Calculated properties

Sc5YN6 [C2/m, No. 12], H in an interstitial position, in the growth limit that most favours this defect; r2SCAN with HSE06 band edges; defect formation energy at the valence band maximum (q = +1) 0.46 eV; defect formation energy at the valence band maximum (q = 0) 1.41 eV